DFT (r2SCAN) gives Y2ScBN4 [Pmmm] a unit cell volume of 98.56 Å³ and a number of atoms in the cell of 8.

SevenNet-0 (machine-learned potential) gives orthorhombic Ta₂WSi₆ [C222] a cell volume (18 atoms) of 258.0 Å³.

DFT (r2SCAN) gives tetragonal PbZn₄Se₂Te₃ [I-4m2] a volume of the unit cell (Z = 2) of 581.3 Å³.

DFT (r2SCAN) predicts that monoclinic ordered Cs₀.₅Rb₀.₅Ag₃S₂ [C2/m] has a cell volume (24 atoms) of 725.5 Å³.